Calculated properties

Compound & Space group & System & Method & Result \\
\hline
Sr2YBiO6 & P21/c & at 600 K & r²SCAN & cubic anharmonic force as a percentage of the harmonic force at classical thermal displacements 22; 4ph percentage of the scattering rate of heat-carrying modes 19; wave-like tunneling share of κ_L in percent 28 \\
FeO11P3Si & R-3c & at 300 kelvin & r2SCAN+U & cubic anharmonic force as a percentage of the harmonic force at classical thermal displacements 13; 4ph percentage of the scattering rate of heat-carrying modes 21; wave-like tunneling share of κ_L in percent 17 \\
O5Pd2Y2 & P42/m & at 300 kelvin & r²SCAN & cubic anharmonic force as a percentage of the harmonic force at classical thermal displacements 16; 4ph percentage of the scattering rate of heat-carrying modes 8; wave-like tunneling share of κ_L in percent 6 \\
As4Mg & P41212 & at 600 kelvin & r²SCAN & cubic anharmonic force as a percentage of the harmonic force at classical thermal displacements 23; 4ph percentage of the scattering rate of heat-carrying modes 12; wave-like tunneling share of κ_L in percent 14 \\
AuInS2 & R-3m & at 600 kelvin & r²SCAN & cubic anharmonic force as a percentage of the harmonic force at classical thermal displacements 27; 4ph percentage of the scattering rate of heat-carrying modes 18; wave-like tunneling share of κ_L in percent 3 \\
Ga5P3Te3 & Pmm2 & at 600 kelvin & r2SCAN+rVV10 & cubic anharmonic force as a percentage of the harmonic force at classical thermal displacements 23; 4ph percentage of the scattering rate of heat-carrying modes 22; wave-like tunneling share of κ_L in percent 3 \\
Ca5Ga2N4 & Cmce & at 600 kelvin & r²SCAN & cubic anharmonic force as a percentage of the harmonic force at classical thermal displacements 28; 4ph percentage of the scattering rate of heat-carrying modes 12; wave-like tunneling share of κ_L in percent 16 \\
tetragonal yttrium dicarbide & I4/mmm & at 600 kelvin & r²SCAN & cubic anharmonic force as a percentage of the harmonic force at classical thermal displacements 26; 4ph percentage of the scattering rate of heat-carrying modes 41; wave-like tunneling share of κ_L in percent 1 \\
4H hexagonal elemental silver & - & at 300 kelvin & r²SCAN & cubic anharmonic force as a percentage of the harmonic force at classical thermal displacements 25; 4ph percentage of the scattering rate of heat-carrying modes 20; wave-like tunneling share of κ_L in percent 5 \\
N6Ta5 & P63/mcm & at 600 kelvin & r²SCAN & cubic anharmonic force as a percentage of the harmonic force at classical thermal displacements 18; 4ph percentage of the scattering rate of heat-carrying modes 18; wave-like tunneling share of κ_L in percent 8 \\
Y3MoO6 & R-3 & at 600 K & r2SCAN+U & cubic anharmonic force as a percentage of the harmonic force at classical thermal displacements 21; 4ph percentage of the scattering rate of heat-carrying modes 5; wave-like tunneling share of κ_L in percent 9 \\
Ca3Bi2 & P-3m1 & at 600 K & r2SCAN+rVV10 & cubic anharmonic force as a percentage of the harmonic force at classical thermal displacements 29; 4ph percentage of the scattering rate of heat-carrying modes 19; wave-like tunneling share of κ_L in percent 13 \\
Ba4In6O13 & Iba2 & at 300 kelvin & r²SCAN & cubic anharmonic force as a percentage of the harmonic force at classical thermal displacements 18; 4ph percentage of the scattering rate of heat-carrying modes 12; wave-like tunneling share of κ_L in percent 39 \\
H2Mn2O6S & C2/c & at 300 kelvin & r2SCAN+U & cubic anharmonic force as a percentage of the harmonic force at classical thermal displacements 15 \\
Cr3CuO16P4 & Pm & at 300 kelvin & r2SCAN+U & cubic anharmonic force as a percentage of the harmonic force at classical thermal displacements 14; 4ph percentage of the scattering rate of heat-carrying modes 5; wave-like tunneling share of κ_L in percent 2 \\
barium hexaselenodiphosphate(IV) & P21/c & at 300 kelvin & r2SCAN+rVV10 & cubic anharmonic force as a percentage of the harmonic force at classical thermal displacements 17; 4ph percentage of the scattering rate of heat-carrying modes 9; wave-like tunneling share of κ_L in percent 12 \\
copper(II) selenate & Pnma & at 600 kelvin & r²SCAN & cubic anharmonic force as a percentage of the harmonic force at classical thermal displacements 24; 4ph percentage of the scattering rate of heat-carrying modes 25; wave-like tunneling share of κ_L in percent 34 \\
CoSbAsO6 & P-31c & at 300 K & r2SCAN+U & cubic anharmonic force as a percentage of the harmonic force at classical thermal displacements 11; 4ph percentage of the scattering rate of heat-carrying modes 5; wave-like tunneling share of κ_L in percent 2 \\
C4Mg3O12Sr & R32 & at 600 kelvin & r²SCAN & cubic anharmonic force as a percentage of the harmonic force at classical thermal displacements 18 \\
Rb2In2As2O & C2/m & at 300 K & r2SCAN+rVV10 & cubic anharmonic force as a percentage of the harmonic force at classical thermal displacements 22; 4ph percentage of the scattering rate of heat-carrying modes 13; wave-like tunneling share of κ_L in percent 6 \\
FO4PTi & C2/c & at 300 kelvin & r²SCAN & cubic anharmonic force as a percentage of the harmonic force at classical thermal displacements 13; 4ph percentage of the scattering rate of heat-carrying modes 11; wave-like tunneling share of κ_L in percent 7 \\
O8Sn3Zn2 & P63mc & at 600 kelvin & r²SCAN & cubic anharmonic force as a percentage of the harmonic force at classical thermal displacements 21; 4ph percentage of the scattering rate of heat-carrying modes 14; wave-like tunneling share of κ_L in percent 16 \\
BBrMg2N2 & C2/c & at 600 kelvin & r²SCAN & cubic anharmonic force as a percentage of the harmonic force at classical thermal displacements 21; 4ph percentage of the scattering rate of heat-carrying modes 27; wave-like tunneling share of κ_L in percent 19 \\
ilmenite magnesium metastannate & - & at 600 kelvin & r²SCAN & cubic anharmonic force as a percentage of the harmonic force at classical thermal displacements 19; 4ph percentage of the scattering rate of heat-carrying modes 7; wave-like tunneling share of κ_L in percent 8 \\